First-principles data

Within DFT-r2SCAN, monoclinic La2NiSi (#11) is found to have a hull distance of 40 meV atom⁻¹, a cohesive energy per atom of 4.86 eV/atom, a Fermi-level density of states of 0.76 per eV per atom, a band value of the electronic specific heat coefficient of 7.20 mJ/(mol K²) and a ρ of 6.03 g/cm³.